Simulation summary

Q: What does r²SCAN give for rhombohedral Ba3IrO9Ru2 in R-3m?
A: The mean Bader basin volume V_Bader of Ba is 22.3 Å3, the mean Bader basin volume V_Bader of Ru is 10.2 Å3, the mean Bader basin volume V_Bader of Ir is 11.9 Å3 and the mean Bader basin volume V_Bader of O is 12.2 Å3.

Task: estimate the r²SCAN result for V2CrPt9 in P4/mmm.
Answer: mean Bader basin volume V_Bader of V 9.1 Å3, mean Bader basin volume V_Bader of Cr 9.7 Å3 and mean Bader basin volume V_Bader of Pt 16.6 Å3